Simulation summary

formula, space group, theory, "conventional cell volume (hexagonal axes, Z = 3) [Å³]"
GdLuAsS, R3m, DFT-r2SCAN, 268.8